DFT results

Calculations on rhombohedral MgPbSSe [R3m] with DFT-LDA yield a unit cell volume (hexagonal axes) of 268.3 Å³, a number of formula units Z of 3 and a volume per atom of 22.36 Å³.
With DFT-LDA, we obtain for orthorhombic HgMg3Se4 [Amm2] a unit cell volume of 414.2 Å³ and a number of formula units Z of 2.